Calculated properties

- nickel dichromate [Pa3̄]: r2SCAN+U net magnetic moment per formula unit 0.00 μB
- LiMnSn2O6 [C2/m]: r2SCAN+U net magnetic moment per formula unit 0.00 μB
- ZnMnF₄ [Pnc2]: r2SCAN+U net magnetic moment per formula unit 0.00 μB
- Mg₂HgTe₃ [I4̄m2]: DFT-r2SCAN net magnetic moment per formula unit 0.00 μB
- orthorhombic manganese phosphide [Pnma]: r2SCAN+rVV10 net magnetic moment per formula unit 0.00 μB
- K3Zn6Sb4As2 [I4/mmm]: r2SCAN+rVV10 net magnetic moment per formula unit 0.00 μB
- RuAuF₆ [R3̄]: DFT-r2SCAN (remark: not the ground state) net magnetic moment per formula unit 3.00 μB
- PbLa₃I₃ [I4₁32]: DFT-r2SCAN net magnetic moment per formula unit 0.00 μB